DFT results

Task: estimate the r2SCAN result for hexagonal Ti₃SnN₂ in P6₃/mmc.
Answer: width of hyperbolic range 0.00 eV and mean interband ε2 from 800 to 2500 nm 54

Task: estimate the r2SCAN result for monoclinic Sr₂PtZn₂ in C2/m.
Answer: width of hyperbolic range 0.00 eV and mean interband ε2 from 800 to 2500 nm 34